{"formula": "LaMgZn2Si2", "sg": "P-3m1", "xc": "r2SCAN", "mean Bader effective charge Q_B of La [e]": 1.43, "mean Bader effective charge Q_B of Mg [e]": 1.59, "mean Bader effective charge Q_B of Zn [e]": -0.26, "mean Bader effective charge Q_B of Si [e]": -1.25}
{"formula": "monoclinic Fr4CoO4", "sg": "C2/m", "xc": "r2SCAN+U+rVV10", "mean Bader effective charge Q_B of Fr [e]": 0.82, "mean Bader effective charge Q_B of Co [e]": 1.47, "mean Bader effective charge Q_B of O [e]": -1.18}
{"formula": "monoclinic ZrNi3As2", "sg": "C2/m", "xc": "r2SCAN", "mean Bader effective charge Q_B of Zr [e]": 1.67, "mean Bader effective charge Q_B of Ni [e]": -0.08, "mean Bader effective charge Q_B of As [e]": -0.71}
{"formula": "orthorhombic Mg8Pt2Cu", "sg": "Immm", "xc": "r2SCAN", "mean Bader effective charge Q_B of Mg [e]": 1.45, "mean Bader effective charge Q_B of Pt [e]": -4.17, "mean Bader effective charge Q_B of Cu [e]": -3.30}